Compound, Symmetry, Functional, Result
Sc4AlN5, P3m1, r²SCAN, total magnetic moment 0.06 μB per formula unit
Ce₂AsO₂, P-3m1, r²SCAN, total magnetic moment 0.00 μB/formula unit
Li₂Ti₂Tc₂O₉, P-3c1, r²SCAN, total spin moment 0.00 μB per formula unit
Tl₂PuI₂Br₄, Immm, r²SCAN+rVV10, net moment 0.00 μB/formula unit